cubic Laves phase EuPt$_2$ by r2SCAN => absolute local spin moment on Eu including SOC 6.75 μB, total m$_s$ (with SOC) 6.89 μB per formula unit
Ti2Ir5GaB2 (P4/mbm) by r2SCAN => absolute local spin moment on Ti including SOC 0.34 μB